{"compound": "ilmenite-type SnMgO3", "system": "magnesium vacancy (VMg), in the growth environment that most promotes this defect", "method": "r²SCAN with HSE06 band edges", "defect formation enthalpy with the Fermi energy at midgap [eV]": 3.99}
{"compound": "CoRhSr2Si2", "space_group": "P-4m2", "system": "biaxial ε_∥ = +1.2%, (001) plane", "method": "DFT (PBEsol)", "cell volume per atom [A^3/atom]": 23.0}
{"compound": "Zn4CdSe4S", "space_group": "Imm2", "system": "(100) surface plane, top layer Zn4CdSe4S, then Zn4CdSe4S, from the bulk band edges", "method": "hybrid DFT (HSE06)", "surface EA [eV]": 4.05}
{"compound": "Al3AuSr2", "space_group": "Fmmm", "method": "DFT (r2SCAN)", "reflectance trough wavelength [nm]": 470, "reflectance at the local minimum of the reflection spectrum [%]": 25}
{"compound": "Cs5LiBi2", "space_group": "P63/mmc", "method": "r²SCAN+rVV10", "ΔE_hull [meV/atom]": 27, "E_coh [eV/atom]": 1.86, "mass per unit volume [g/cm³]": 4.36, "ΔH_f (incl. SOC) [eV/atom]": -0.529}
{"compound": "PtNiTa10", "space_group": "C2/m", "method": "EAM (force field)", "cell volume per atom [A^3/atom]": 17.4}
{"compound": "Cu3AsS4", "space_group": "P-43m", "system": "uniaxially strained by +2% along [110], zero transverse strain", "method": "DFT (r2SCAN)", "⟨d_NN⟩ [Å]": 2.285, "minimum first-shell distance around As [Å]": 2.304, "maximum first-shell As–neighbour separation r_max [Å]": 2.327}
{"compound": "C4H2O3", "space_group": "P2_12_12_1", "method": "r²SCAN+rVV10", "remark": "without LO-TO splitting", "top zone-centre optical mode [1/cm]": 3279}
{"compound": "Ca3Mg2FeC6O18", "space_group": "P-1", "system": "at 300 kelvin", "method": "r²SCAN+U", "cubic anharmonic force as a percentage of the harmonic force at classical thermal displacements": 13, "percentage contribution of four-phonon processes to the scattering of heat-carrying phonons": 15}
{"compound": "In2Y6C", "space_group": "Fm-3m", "system": "(100) surface plane, top layer Y2In2, then Y4C and, on the other side, top layer Y4C, then Y2In2", "method": "DFT (r2SCAN)", "surface energy averaged over both terminations [J/m^2]": 1.06, "half the trace of the mean surface stress tensor (tensile positive) [N/m]": 1.2}
{"compound": "Li3CuNb4O12", "space_group": "P1", "method": "DFT (r2SCAN)", "ΔE_hull [meV/atom]": 26, "E_coh [eV/atom]": 6.04, "mass per unit volume [g/cm³]": 5.01}
{"compound": "Sr3Zn8Ga3", "space_group": "C2/m", "method": "DFT (r2SCAN)", "reflectivity (450 nm) [%]": 66, "reflectivity (550 nm) [%]": 67, "reflectivity (633 nm) [%]": 68, "reflectivity (650 nm) [%]": 68}
{"compound": "WSnO4", "space_group": "Cmmm", "method": "DFT (r2SCAN)", "oxygen 2p occupation number per atom": 5.0, "VBM-referenced center of mass of the occupied O 2p partial DOS [eV]": -6.15}
{"compound": "ZnRhNiTa", "space_group": "F-43m", "method": "DFT (r2SCAN)", "cell volume per atom [A^3/atom]": 13.9}
{"compound": "Cr2Tl2O7", "space_group": "P-1", "measured": "density 5.5 g/cm³", "method": "DFT (r2SCAN)", "shear modulus of elasticity [GPa]": 8.0, "tensile modulus [GPa]": 21.4, "ν": 0.34, "mass per unit volume [g/cm³]": 5.62, "bulk modulus (K) [GPa]": 19.5, "universal anisotropic index": 3.5}
{"compound": "Ti5C4", "space_group": "I4/m", "method": "DFT (PBEsol)", "E_form [eV/atom]": -0.88}
{"compound": "CuPd5As", "space_group": "P4/mmm", "method": "DFT (r2SCAN)", "unscreened Drude ħω_p [eV]": 5.28, "smallest principal Drude plasma energy ħω_p [eV]": 5.08, "plasmonic quality factor −ε_1/ε_2 at 633 nm": 0.21, "total solar absorptance of an opaque surface [%]": 36, "daylight transmittance of a 10 nm film [%]": 26, "energy width ΔE of the hyperbolic window [eV]": 0.00}
{"compound": "Sn3Se4", "system": "bismuth dopant on a tin site (BiSn) (site 1 of 2) in a sheet, 1-in-12 replacement", "method": "DFT (r2SCAN)", "remark": "doubtful: the cells may differ in a second way, such as a distortion that only some of them made, so their differences needn't come from the stated change", "E_vac − E_F [eV]": 5.20}
{"compound": "PtHfS3Te", "space_group": "P3m1", "system": "+3% uniaxial strain parallel to [0001]", "method": "MN15-L", "remark": "doubtful", "orientationally averaged effective hole mass (harmonic average) [m_e]": 3.265}
{"compound": "NbP(001) (I4_1md) grown on LaS(100) (Fm-3m)", "method": "r²SCAN+rVV10", "shortest interfacial contact distance [Å]": 2.49, "contact potential difference [eV]": 2.35}
{"compound": "Li3Cu2FeO6", "space_group": "C2/m", "method": "r²SCAN+U", "electric field gradient V_zz at Cu [×10²¹ V/m²]": -0.69, "EFG asymmetry (Cu)": 0.56, "absolute value of eQV_zz/h at the copper nucleus [MHz]": 3.66, "highest Cu NQR frequency [MHz]": 1.92, "electric field gradient V_zz at Fe [×10²¹ V/m²]": 1.35, "EFG asymmetry (Fe)": 0.18}
{"compound": "BiAu2Dy5", "space_group": "I4/mcm", "method": "DFT (r2SCAN)", "bulk modulus K [GPa]": 67}
{"compound": "ZnSr2O3", "space_group": "Pnma", "system": "hydrogen interstitial (H_i), in the growth environment that most promotes this defect", "method": "r²SCAN with HSE06 band edges", "charge-state +1 formation energy (E_F at the VB maximum) [eV]": -1.49, "charge-state -1 formation energy (E_F at the VB maximum) [eV]": 5.25}
{"compound": "HfSiSe", "space_group": "P4/nmm", "method": "HSE06+SOC", "S_undoped(600 K) with DOS scattering [μV K⁻¹]": 9, "S_undoped(900 K) with DOS scattering [μV K⁻¹]": 14}
{"compound": "Mo4InO6", "space_group": "P4/mbm", "method": "DFT (r2SCAN)", "magnetization M [μB per atom]": 0.00}
{"compound": "Be13Pr", "space_group": "Fm-3c", "method": "DFT (r2SCAN)", "free-carrier plasma frequency [eV]": 4.12, "rms band velocity at the Fermi level [×10⁵ m/s]": 5.93, "electrical resistivity times electron MFP [×10⁻¹⁶ Ω m²]": 18.4}
{"compound": "YPd2F8", "space_group": "C2/m", "method": "DFT (r2SCAN)", "remark": "has imaginary modes", "largest imaginary phonon frequency [1/cm]": -142}
{"compound": "MoV4Ti", "space_group": "Cmmm", "method": "PET-OMat-S (machine-learned potential)", "G_Hill [GPa]": 28.09, "E_VRH [GPa]": 79.68, "max. Γ phonon freq. (computed cell) [1/cm]": 268.0, "E_mix (ref. V5Mo and Ti5Mo, both Cmmm) [meV/atom]": 21.30, "Voigt-Reuss-Hill Poisson ratio ν_VRH": 0.418, "speed of sound (longitudinal, polycrystalline) [km s⁻¹]": 5.460}
{"compound": "InAlP2Se8", "space_group": "P222", "method": "r²SCAN+rVV10 and r²SCAN", "Fröhlich coupling constant α for holes": 1.28, "polaron binding energy E_p (holes) [meV]": 34, "polaron-renormalised hole mass [m_e]": 1.6, "average longitudinal optical (LO) phonon energy [meV]": 26}
{"compound": "In2Zn2Au4Ba3", "space_group": "P-3m1", "method": "DFT (r2SCAN)", "electric field gradient V_zz at Zn [×10²¹ V/m²]": 8.41, "EFG asymmetry (Zn)": 0.00, "absolute value of eQV_zz/h at the zinc nucleus [MHz]": 24.8, "highest Zn NQR frequency [MHz]": 7.44}
{"compound": "Cu3Al3SiSe8", "space_group": "P-4", "method": "hybrid DFT (HSE06)", "E_form [eV/atom]": -0.75}
{"compound": "BaV2(P2O7)2", "space_group": "P-1", "method": "r²SCAN+U and HSE06", "clamped-ion dielectric permittivity ε(∞)": 2.78, "ε_ion": 4.79, "refractive index": 1.67, "optical anisotropy Δn": 0.029, "electronic zero-frequency reflectivity R(0)": 0.063, "optical polarizability [Å³ per formula unit]": 25.4}